Crystal; Symmetry; System; Functional; Result; expt.
Sr2CrO3Br; P4/nmm; -; HSE06; theoretical direct gap Eg^dir 3.81 eV; -
SrPtGeO₅; C2/c, No. 15; -; r²SCAN; "theoretical direct gap Eg^dir 0.58 eV; theoretical band-gap energy (incl. SOC) 0.61 eV"; -
Hg₃SnTe₂F₆; P3̄m1, No. 164; -; HSE06; "theoretical direct gap Eg^dir 3.55 eV; theoretical band-gap energy (incl. SOC) 3.20 eV; theoretical lowest direct energy gap with spin–orbit effects 3.40 eV"; -
Ca₃SnBr₈; R3̄m, No. 166; -; HSE06; "theoretical direct gap Eg^dir 4.17 eV; theoretical band-gap energy (incl. SOC) 3.79 eV; theoretical lowest direct energy gap with spin–orbit effects 4.09 eV"; -
C16H13ClO2S; P-1; -; HSE06; "theoretical direct gap Eg^dir 3.48 eV; theoretical band-gap energy (incl. SOC) 3.48 eV"; -
LBO (LiB₃O₅); Pna2₁, No. 33; on the r2SCAN structure; CAM-B3LYP; theoretical direct gap Eg^dir 11.61 eV; band gap = 7.75 eV (298 K, direct)
InSb₃(PO₄)₆; Pc, No. 7; -; HSE06; "theoretical direct gap Eg^dir 4.93 eV; theoretical band-gap energy (incl. SOC) 4.94 eV; density 3.99 g/cc; E_compound − E_competing phases -9 meV per atom"; -
NaLiGe₂Br₆; C2/c, No. 15; -; HSE06; "theoretical direct gap Eg^dir 3.96 eV; theoretical band-gap energy (incl. SOC) 3.90 eV"; -
C17H10Br2F2N6; P21/m; -; r²SCAN+rVV10; theoretical direct gap Eg^dir 2.85 eV; -
KSn₂I₄Cl; Cmcm, No. 63; -; HSE06; theoretical direct gap Eg^dir 1.92 eV; -
Nb₂AsS₁₀; P2₁2₁2, No. 18; -; HSE06; "theoretical direct gap Eg^dir 1.89 eV; theoretical band-gap energy (incl. SOC) 1.81 eV"; -
KTlUCl₆; P3̄1c, No. 163; -; HSE06; theoretical direct gap Eg^dir 3.24 eV; -
cinnabar-type HgSe; P3₁21, No. 152; -; HSE06; theoretical direct gap Eg^dir 1.53 eV; HgSe (F-43m): band gap = 0.0 eV (zero-gap material)
cubic NaMgH₃; -; -; r²SCAN; theoretical direct gap Eg^dir 5.63 eV; -
AgHg₂PdF₈; P2/m, No. 10; -; HSE06; theoretical direct gap Eg^dir 1.92 eV; -
La₃Au₃BiSb₃; R3c, No. 161; -; HSE06; "theoretical direct gap Eg^dir 1.00 eV; density 9.85 g/cc; E_compound − E_competing phases 1 meV per atom"; -
YCuSe2; P3m1; -; r²SCAN; theoretical direct gap Eg^dir 1.78 eV; -
Mg₂Pt₃O₈; R3̄m, No. 166; -; HSE06; "theoretical direct gap Eg^dir 3.57 eV; theoretical band-gap energy (incl. SOC) 3.55 eV; theoretical lowest direct energy gap with spin–orbit effects 3.60 eV"; -
C₁₁H₁₂N₄O₇S; P1, No. 1; -; HSE06; "theoretical direct gap Eg^dir 2.61 eV; theoretical band-gap energy (incl. SOC) 2.57 eV"; -
Ac₂NiOsO₈; P1̄, No. 2; -; HSE06; "theoretical direct gap Eg^dir 1.17 eV; theoretical band-gap energy (incl. SOC) 1.08 eV"; -
rock-salt CsF; -; -; optB88-vdW; theoretical direct gap Eg^dir 5.76 eV; -
Li₇NpS₆; R3, No. 146; -; r²SCAN; theoretical direct gap Eg^dir 0.90 eV; -
ZnBe₃Se₄; P4̄3m, No. 215; -; r²SCAN; theoretical direct gap Eg^dir 3.17 eV; -
Ag₂HgSI₂; Cmc2₁, No. 36; -; HSE06; theoretical direct gap Eg^dir 2.27 eV; -